Simulation summary

With r²SCAN, we obtain for Sc2Fe3Ir [P63/mmc] an interband ε2 at 0.5 eV of 50, an interband ε2 at 0.75 eV of 70, an interband ε2 at 1 eV of 45, an interband ε2 at 1.25 eV of 43, an interband ε2 at 1.5 eV of 37 and an interband ε2 at 2 eV of 18.
Calculations on Ti3NiAl2N [Fd-3m] with r²SCAN yield an interband ε2 at 0.5 eV of 53, an interband ε2 at 0.75 eV of 70, an interband ε2 at 1 eV of 38, an interband ε2 at 1.25 eV of 26, an interband ε2 at 1.5 eV of 25 and an interband ε2 at 2 eV of 17.